Computed values

According to DFT-PBEsol, Mg2ZnTe3 in I-4m2 has a volume of the conventional unit cell of 378.2 Å³ and a number of atoms in the cell of 12. At the mBEEF level, TaP in Fm-3m shows a volume of the conventional unit cell of 125.2 Å³ and a number of atoms in the cell of 8. At the rev-vdW-DF2 level, TaAl in P2₁/m shows a volume of the conventional unit cell (Z = 2) of 66.48 Å³ and a volume per atom of 16.62 Å³. At the DFT (r2SCAN) level, BaSr₅As₃ in C2/c shows a volume of the conventional unit cell (72 atoms) of 2751 Å³. At the DFT (r2SCAN) level, In₅GaP₄As₂ in Cm shows a volume of the conventional unit cell of 615.5 Å³, a number of formula units Z of 2 and a volume per atom of 25.65 Å³. At the DFT (r2SCAN) level, Rb₃AcSb₂O₆ in P3̄m1 shows a volume of the conventional unit cell (12 atoms) of 266.8 Å³. At the TM level, Ti4SnC2Se in P-6m2 shows a volume of the conventional unit cell (8 atoms) of 111.8 Å³. At the DFT (r2SCAN) level, V₃W₁₃SnAs in Amm2 shows a volume of the conventional unit cell of 1166 Å³ and a number of formula units Z of 4. At the HSE06+D3 level, perovskite KCuF3 in I4/mcm shows a volume of the conventional unit cell (20 atoms) of 265.6 Å³. According to HSE12s, Hf₂CoAl₄ in Cm has a volume of the conventional unit cell (Z = 2) of 231.9 Å³. According to optB88-vdW, B19 MoRh in Pmma has a volume of the conventional unit cell of 58.92 Å³ and a number of formula units Z of 2. According to DFT (r2SCAN), SrCoPd in C2/m has a volume of the conventional unit cell (Z = 52) of 3362 Å³ and a volume per atom of 21.55 Å³. At the DFT (r2SCAN) level, La₂Ta₁₂O₃₃ in Cmmm shows a volume of the conventional unit cell of 1310 Å³ and a number of formula units Z of 2. According to r2SCAN+U+rVV10, CsCaTiCl₆ in C2 has a volume of the conventional unit cell (Z = 2) of 597.4 Å³. At the DFT (r2SCAN) level, BaAl₂GeO₆ in C2/c shows a volume of the conventional unit cell of 562.8 Å³ and a number of formula units Z of 4. At the DFT (r2SCAN) level, ScRh₃Be in Pm3̄m shows a volume of the conventional unit cell (Z = 1) of 70.70 Å³. At the hybrid DFT (HSE06) level, Mo₃PdSe₈ in R3̄ shows a volume of the conventional unit cell (hexagonal axes, Z = 3) of 718.3 Å³. According to PET-OMat-S (machine-learned potential), Fe₆O in P3̄1m has a volume of the conventional unit cell (Z = 1) of 97.44 Å³. According to DFT (r2SCAN), Pa₃HfCu₂Au₆ in P6/mmm has a volume of the conventional unit cell (Z = 1) of 234.1 Å³. According to PET-OMAD-S (machine-learned potential), NaCuC2 in P4/mmm has a volume of the conventional unit cell (Z = 1) of 67.82 Å³. According to DFT (r2SCAN), Ti₇Cd₃C₄ in R3̄m has a volume of the conventional unit cell (hexagonal axes) of 596.4 Å³ and a number of formula units Z of 3. According to DFT (r2SCAN), TlNi₃Se₃ in R3̄ has a volume of the conventional unit cell (hexagonal axes, 42 atoms) of 881.6 Å³ and a volume per atom of 20.99 Å³. At the HSE12s level, In₅Zn in Pmma shows a volume of the conventional unit cell (Z = 2) of 302.2 Å³. According to revPBE+D3, GdIn₃ in Pm3̄m has a volume of the conventional unit cell (Z = 1) of 95.84 Å³ and a volume per atom of 23.96 Å³. At the DFT (r2SCAN) level, CeIr in P63/mmc shows a volume of the conventional unit cell (Z = 2) of 92.17 Å³. According to DFT (r2SCAN), YCu₄Al in Cmmm has a volume of the conventional unit cell (12 atoms) of 180.8 Å³. At the DFT-PBEsol level, Cr3Si-type Mo₃Si shows a volume of the conventional unit cell of 115.7 Å³, a number of atoms in the cell of 8 and a volume per atom of 14.46 Å³. According to optB86b-vdW, AuIBr in P1̄ has a volume of the conventional unit cell of 366.2 Å³, a number of atoms in the cell of 12 and a volume per atom of 30.52 Å³. At the DFT-PBEsol level, ZrCuAl in Imma shows a volume of the conventional unit cell (12 atoms) of 190.4 Å³. At the DFT (r2SCAN) level, Zr₃Pd₄Zn₄ in Immm shows a volume of the conventional unit cell (Z = 2) of 360.4 Å³. At the DFT-PBEsol level, Rh₃Au₅ in I4̄m2 shows a volume of the conventional unit cell of 250.4 Å³ and a number of formula units Z of 2. At the r2SCAN+U level, Cs₂Ni₃PdF₁₂ in R3̄m shows a volume of the conventional unit cell (hexagonal axes) of 835.4 Å³ and a number of formula units Z of 3.